| Crystal | Space group | Method | Largest altermagnetic splitting [eV] | Mean altermagnetic splitting [eV] | Lead of the best altermagnetic order over the best other [meV per magnetic atom] |
|---|---|---|---|---|---|
| Li1 Ni2 O5 P1 | I41md | r2SCAN+U | 0.49 | 0.093 | 2.1 |